At the DFT (LDA) level, ZrN (zirconium mononitride) in P63/mmc, no. 194 shows a volume of the unit cell of 46.44 Å³ and a number of formula units Z of 2.

According to DFT (r2SCAN), TlSr2RuO6 in C2/m has a unit-cell volume (20 atoms) of 272.8 Å³ and a volume per atom of 13.64 Å³.

At the DFT (r2SCAN) level, zinc-blende MgSe in F-43m shows a conventional cell volume (Z = 4) of 210.3 Å³.

According to DFT (PBEsol), FeCo5Ni2 in I4/mmm, no. 139 has a cell volume of 168.2 Å³ and a number of atoms in the cell of 16.

According to DFT (LDA), Nb3W2Mo in Amm2, no. 38 has a unit cell volume of 194.4 Å³, a number of atoms in the cell of 12 and a volume per atom of 16.20 Å³.

At the N12 level, Ti8Al2BiSb in P-1 shows a unit cell volume of 206.6 Å³ and a number of formula units Z of 1.

At the DFT (PBEsol) level, Rb5Cl4I in C2/m, no. 12 shows a volume of the unit cell (20 atoms) of 750.7 Å³.

According to PBEsol+U, LuRh2PtB in P4/mmm, no. 123 has a cell volume (5 atoms) of 71.79 Å³.

At the DFT (PBEsol) level, BePb3S3Se in Pmmm, no. 47 shows a unit-cell volume (8 atoms) of 186.2 Å³.

According to hybrid DFT (HSE06), LuAgF4 in Cm, no. 8 has a cell volume of 460.1 Å³ and a number of atoms in the cell of 36.

According to DFT (r2SCAN), SrCuSF in P4/nmm has a unit cell volume (Z = 2) of 134.5 Å³.

At the DFT (r2SCAN) level, Co2Sn3Si in Pn-3m, no. 224 shows a unit-cell volume (12 atoms) of 212.6 Å³ and a volume per atom of 17.72 Å³.